DFT results

Al₄Pt₃TiY₂ (P-4m2) was studied in DFT (r2SCAN), where its Fermi-level DOS projected onto Y 4d orbitals (per eV per Y atom) equals 0.73, its Fermi-level DOS projected onto Ti 3d orbitals (per eV per Ti atom) equals 1.66, its Fermi-level DOS projected onto Pt 5d orbitals (per eV per Pt atom) equals 0.30 and its Fermi-level DOS projected onto Al 3p orbitals (per eV per Al atom) equals 0.51.